First-principles data

Crystal  Symmetry  System  observed  Theory  Remark  Result
Ni-Sn compound Ni3Sn4  C2/m, no. 12  calculated at 300 K  thermal conductivity = 0.196 W/(cm K), or 19.6 W/(m K) (monoclinic)  DFT (r2SCAN)  metallic, and in good metals electrons carry most of the heat; the lattice part leaves out scattering by electrons, so may be too high  electron thermal conductivity ke at room temperature (WF law) 56 W/m-K; lattice thermal conductivity κL 3.9 W/m-K; phonon thermal conductivity of the isotopically pure crystal 4.0 W/m-K; κ_lat (grain size 100 nm) 2.8 W/m-K; phonon thermal diffusivity Dph 1.8 mm²/s; ρc_v 2.24 MJ/(m³ K); heat-capacity-weighted anharmonic linewidth-to-frequency ratio in percent 1.7
KGaAs2O7  P-1, no. 2  -  -  DFT (r2SCAN)  -  number of electrons in occupied 4s states per As atom 0.6; DOS-weighted average of E − E_VBM over occupied As 4s states -8.52 eV; number of electrons in occupied 4p states per As atom 1.2; DOS-weighted average of E − E_VBM over occupied As 4p states -4.55 eV; number of electrons in occupied 2p states per O atom 5.0; DOS-weighted average of E − E_VBM over occupied O 2p states -2.17 eV
AuAsOS  P21  -  -  DFT (r2SCAN)  signs depend on the cell's orientation  e14 -0.05 C/m2; e16 0.01 C/m2; e21 -0.01 C/m2; e22 0.03 C/m2; e23 -0.01 C/m2; e25 -0.06 C/m2
LaScAs (lanthanum scandium arsenide)  P4/nmm, no. 129  -  -  r2SCAN+rVV10  -  ε′(633 nm) 4.9; imaginary part of the dielectric function at 633 nm 11
CsCoScCl6 (cesium cobalt scandium chloride)  C2, no. 5  -  -  hybrid DFT (HSE06)  -  max abs(m) in Co atomic spheres 2.69 μ_B
crystalline NbW/Al2O3 gate stack  -  -  -  r2SCAN with HSE06 band edges  a learned potential made the glass; doubtful  ΦBp 4.232 eV
Zr6PbTe (zirconium lead telluride)  Pm-3, no. 200  -  -  r2SCAN with the coupling to phonons  -  r2SCAN Sommerfeld coefficient 59.40 mJ/(mol K²)
ordered In1.5Ga0.5O3  R-3, no. 148  calculated at 600 K  -  DFT (r2SCAN)  -  cutoff frequency for 50% of the phonon heat transport 60 1/cm; cutoff frequency for 90% of the phonon heat transport 139 1/cm
tetraindium tritelluride  Pnnm, no. 58  -  -  r2SCAN+rVV10  -  ρ 6.22 g/cm^3; decomposition energy (negative if stable) -1 meV atom⁻¹; cohesive energy per atom 2.96 eV per atom
AgNpI6 (silver neptunium iodide)  C2/m, no. 12  -  -  r2SCAN+rVV10  -  normalized first moment of the occupied I 5p projected density of states about EF -1.79 eV
LaClAt2  R3m, no. 160  -  -  r2SCAN+D3(BJ)  -  hole effective mass (harmonic mean over directions) 0.533 m0
Eu-Bi compound Eu5Bi3  P63/mcm, no. 193  -  -  r2SCAN+rVV10  -  number of electrons in occupied 5d states per Eu atom 1.4; number of electrons in occupied 4f states per Eu atom 6.9; normalized first moment of the occupied Eu 4f projected density of states about EF -0.32 eV; number of electrons in occupied 6s states per Bi atom 1.5; normalized first moment of the occupied Bi 6s projected density of states about EF -10.68 eV; number of electrons in occupied 6p states per Bi atom 3.7
Ca-Ni-Sn compound CaNi4Sn  F-43m, no. 216  -  -  DFT (r2SCAN)  -  avg. Bader charge (Ca) 1.25 e; avg. Bader charge (Ni) -0.36 e; avg. Bader charge (Sn) 0.18 e
HfSi2O6  C2/c, no. 15  (110) surface  -  DFT (r2SCAN)  -  surface ionization energy 7.2 eV
Sr-Ni-Cu compound Sr2NiCu  P63/mmc, no. 194  -  -  DFT-PBEsol  -  ΔHf 0.0 eV per atom
Y5AgGa4  P4/mmm  -  -  DFT (r2SCAN)  metallic, and in good metals electrons carry most of the heat  ratio of bulk to shear moduli (K/G) 1.97; longitudinal speed of sound 4.42 km s⁻¹; shear wave velocity 2.43 km s⁻¹; average acoustic velocity 2.71 km s⁻¹; Debye temperature θD 284 K; minimum lattice contribution to the thermal conductivity 0.64 W/m-K
Ge2C  I-4m2, no. 119  (100) surface, film 5.2 angstroms in thickness  -  DFT-PBEsol  -  theoretical band gap Eg 0.0 eV
PrIrGe2  Immm  -  -  DFT (r2SCAN)  -  density of electronic states at εF 0.36 per eV per atom
Fe-Co-Pt compound FeCoPt  Imm2, no. 44  -  -  r2SCAN + spin-orbit coupling  -  spin-only saturation magnetization μ₀M_s 1.61 T
Ti5CuSb2 (titanium copper antimonide)  I4/mcm, no. 140  (101) surface, terminated by Ti over Sb  -  DFT (r2SCAN)  -  surface energy σ 1.5 J/m²
Be2Si2As3P  C2, no. 5  electron transport  -  r2SCAN + spin-orbit coupling  -  S (300 K, doping 1e+18 cm⁻³) -441 uV/K; S (300 K, doping 1e+19 cm⁻³) -253 uV/K; S (300 K, doping 1e+20 cm⁻³) -110 uV/K; S (300 K, doping 1e+21 cm⁻³) -38 uV/K
Ba-Sr-Mg compound BaSr6Mg6  Immm, no. 71  -  -  DFT (r2SCAN)  -  mean atomic volume 40 Å³/atom
Sm3TlC  Pm-3m  holes  -  r2SCAN + spin-orbit coupling  The undoped crystal's own electrons and holes change the coefficient by 10 μV/K or more up to 10²⁰ per cm³ at 300 K, up to 10²¹ at 600 K and up to 10²¹ at 900 K, and the second set's often at heavier doping and lower temperature too. Those values hang on the overlap, and on giving electrons and holes the same relaxation time. r2SCAN can close a real gap. In the DFT code and without spin-orbit coupling, HSE06 gives these bands no gap  S (600 K, doping 1e+18 cm⁻³) 15 uV/K; S (600 K, doping 1e+19 cm⁻³) 16 uV/K; S (600 K, doping 1e+20 cm⁻³) 26 uV/K; S (600 K, doping 1e+21 cm⁻³) 76 uV/K
Dy-Ni-Ga compound DyNiGa4  Cmcm, no. 63  -  -  DFT (r2SCAN)  -  avg. Bader charge (Dy) 1.51 e; avg. Bader charge (Ni) -0.75 e; avg. Bader charge (Ga) -0.19 e
Ta-Fe compound Ta5Fe3  P63/mcm, no. 193  -  -  DFT (r2SCAN)  -  net magnetic moment μ 0.0 μB/atom
vanadium diiodide  R-3m, no. 166  -  -  r2SCAN+U+rVV10  -  electron band mass 2.90 m0
ScVO2(SeO3)2  P21/c, no. 14  substitutional Mo impurity at the vanadium site  -  r2SCAN with HSE06 band edges  -  300 K emission peak width (FWHM) for capture of a VBM hole by the 0 charge state 0.65 eV
SrPt2S4 (strontium platinum sulfide)  P21/m, no. 11  -  -  DFT (r2SCAN)  -  convex hull distance ΔE_hull 80 meV atom⁻¹; cohesive energy per atom 4.54 eV per atom; ρ 6.67 g/cm^3; heat of formation with spin-orbit effects included -0.954 eV per atom
Sc2TeSe2  Immm, no. 71  Te antisite on the Se site, in the growth limit that most favours this defect  -  r2SCAN+rVV10 with HSE06 band edges  -  defect formation energy with EF halfway between the VBM and CBM 0.14 eV
U3Si2C2  I4/mmm, no. 139  (001) surface, terminated by Si over U and C  -  DFT (r2SCAN)  -  work function Φ 5.0 eV
rhombohedral Bi2Te2Se(0001) deposited on rhombohedral Sb2Te3(0001)  -  -  -  r2SCAN+rVV10  -  work per unit area to separate the interface into two free surfaces 0.318 J/m²; shortest distance across the interface 3.92 Å
Ag-Ni-In compound AgNi2In  P63/mmc, no. 194  -  -  DFT (LDA)  -  theoretical band gap Eg 0.0 eV